{"formula": "tetragonal Ba₂HFCl₂", "sg": "P4̄m2", "xc": "r²SCAN+rVV10", "unit cell volume [Å³]": 137.0, "number of atoms in the cell": 6, "volume per atom [Å³]": 22.83}
{"formula": "tetragonal LiGa₂SnSb", "sg": "P4̄m2", "xc": "r²SCAN", "unit cell volume [Å³]": 122.5, "number of formula units Z": 1}
{"formula": "monoclinic La₃Bi₆Sb₂As", "sg": "C2/m", "xc": "SOGGA11", "remark": "doubtful: the cell isn't fully relaxed", "unit cell volume [Å³]": 699.6, "number of atoms in the cell": 24}
{"formula": "monoclinic RuWO₅", "sg": "C2/c", "xc": "PBEsol", "unit cell volume (28 atoms) [Å³]": 416.0, "volume per atom [Å³]": 14.86}
{"formula": "ScBi2Se4", "sg": "R-3m", "xc": "LDA", "unit cell volume (hexagonal axes) [Å³]": 522.7, "number of atoms in the cell": 21}
{"formula": "RuO2", "sg": "C2/m", "xc": "PBEsol", "unit cell volume (Z = 6) [Å³]": 197.9, "volume per atom [Å³]": 10.99}
{"formula": "rhombohedral Mg₃Hg₂STe₄", "sg": "R3m", "xc": "vdW-DF-C09", "unit cell volume (hexagonal axes) [Å³]": 963.3, "number of formula units Z": 3}
{"formula": "monoclinic platinum digermanide", "sg": "P2₁/c", "xc": "r²SCAN", "unit cell volume (Z = 4) [Å³]": 220.4}
{"formula": "tetragonal SrScSb", "sg": "I4/mmm", "xc": "r²SCAN+rVV10", "unit cell volume (12 atoms) [Å³]": 360.5, "volume per atom [Å³]": 30.04}
{"formula": "monoclinic CdHg₂S₃", "sg": "Cm", "xc": "PBEsol", "unit cell volume [Å³]": 606.7, "number of formula units Z": 4}
{"formula": "cristobalite-type BPO4", "sg": "I-4", "xc": "r²SCAN", "unit cell volume [Å³]": 126.5, "number of formula units Z": 2, "volume per atom [Å³]": 10.54}
{"formula": "tetragonal ordered CsI₀.₅Cl₀.₅", "sg": "P4/mmm", "xc": "PBEsol", "unit cell volume [Å³]": 162.0, "number of atoms in the cell": 4}
{"formula": "hexagonal Y₃RhAl₃Sn₂", "sg": "P6̄2m", "xc": "MACE-MPA-0 (machine-learned potential)", "unit cell volume [Å³]": 198.3, "number of atoms in the cell": 9}
{"formula": "tetragonal Mg₄NSbBr₂", "sg": "I4̄m2", "xc": "LDA", "unit cell volume (Z = 2) [Å³]": 330.9}
{"formula": "rhombohedral Zr₂Ta₃", "sg": "R3̄m", "xc": "PET-OMat-S (machine-learned potential)", "unit cell volume (hexagonal axes, Z = 3) [Å³]": 296.9, "volume per atom [Å³]": 19.79}
{"formula": "low-temperature Mn₄Al₁₁", "xc": "PET-OMat-S (machine-learned potential)", "unit cell volume (Z = 1) [Å³]": 210.6, "volume per atom [Å³]": 14.04}